Computed values

Compound, Space group, System, Functional, Longest Br bond length in the first coordination shell [Å], Strain perpendicular to the (001) plane [%]
Ba2CN2Br2, #12, -1% biaxial strain in the (001) plane, r2SCAN, 4.028, 1.608